When K₂Na₂Ca₂Hg₂BiSbAs₂ [Pmn2₁, #31] is calculated with r2SCAN, the magnetic moment per atom is 0.00 μ_B/atom.